Calculated properties

PET-OMat-S (machine-learned potential) predicts that L12 YAl3 has a volume of the conventional unit cell of 77.54 Å³ and a number of atoms in the cell of 4.

r²SCAN+rVV10 predicts that CmOI [P4/nmm] has a volume of the conventional unit cell of 147.7 Å³, a number of atoms in the cell of 6 and a volume per atom of 24.61 Å³.

PBEsol gives SrHfO3 [P63/mmc] a volume of the conventional unit cell (30 atoms) of 428.3 Å³ and a volume per atom of 14.28 Å³.

r2SCAN predicts that AlO(OH) [Pmn21] has a volume of the conventional unit cell of 56.40 Å³ and a number of atoms in the cell of 8.

HSE06 predicts that CsHgScCl6 [P312] has a volume of the conventional unit cell (9 atoms) of 310.9 Å³.

SevenNet-0 (machine-learned potential) predicts that MnP-type PdGe [Pnma] has a volume of the conventional unit cell of 133.1 Å³ and a number of atoms in the cell of 8.

r2SCAN predicts that Li2CrN2 [P42/nmc] has a volume of the conventional unit cell (Z = 2) of 94.10 Å³ and a volume per atom of 9.410 Å³.

r2SCAN predicts that W3MoSi2 [Fmm2] has a volume of the conventional unit cell of 346.6 Å³ and a number of formula units Z of 4.

LDA gives VPd [P4/mmm] a volume of the conventional unit cell of 26.56 Å³ and a number of formula units Z of 1.

r2SCAN gives Mg6S5Te [C222] a volume of the conventional unit cell (24 atoms) of 582.6 Å³ and a volume per atom of 24.27 Å³.

BLYP gives Sc3FeSn [Pm-3m] a volume of the conventional unit cell of 115.0 Å³, a number of formula units Z of 1 and a volume per atom of 23.00 Å³.

PBEsol predicts that CuAgB2S4 [I-4] has a volume of the conventional unit cell (Z = 2) of 236.0 Å³.

PET-OMAD-S+D3(BJ) (machine-learned potential) gives HgZn2SeTe2 [Imm2] a volume of the conventional unit cell (Z = 2) of 324.6 Å³.

r²SCAN+rVV10 gives monoclinic VTe2 a volume of the conventional unit cell (18 atoms) of 466.7 Å³ and a volume per atom of 25.93 Å³.

PBEsol predicts that FeGeSi [Fmmm] has a volume of the conventional unit cell (24 atoms) of 309.1 Å³.

optPBE-vdW gives K4Li4Te3Se [Pm] a volume of the conventional unit cell of 336.8 Å³, a number of formula units Z of 1 and a volume per atom of 28.07 Å³.

r2SCAN predicts that Ni3AgIn4 [Im-3m] has a volume of the conventional unit cell of 260.9 Å³ and a number of atoms in the cell of 16.

r²SCAN+rVV10 gives Ho2MgSe4 [Fd-3m] a volume of the conventional unit cell of 1530 Å³, a number of formula units Z of 8 and a volume per atom of 27.32 Å³.

r²SCAN+U gives LiCr(TeO3)2 [P21] a volume of the conventional unit cell of 271.0 Å³ and a number of atoms in the cell of 20.

HSE06 predicts that LiCu3H4 [Pnma] has a volume of the conventional unit cell of 281.9 Å³ and a number of atoms in the cell of 32.

BLYP gives bismuthinite (Bi2S3) [Pnma] (remark: it relaxed far from the starting structure) a volume of the conventional unit cell (Z = 4) of 655.2 Å³.

PBEsol predicts that Rb4KNaAs2 [P-6m2] has a volume of the conventional unit cell of 299.5 Å³ and a number of formula units Z of 1.

r²SCAN+rVV10 gives CsLaMgI6 [P312] a volume of the conventional unit cell (Z = 1) of 444.2 Å³.

r2SCAN gives BaAuGe3 [I4mm] a volume of the conventional unit cell of 227.3 Å³ and a number of atoms in the cell of 10.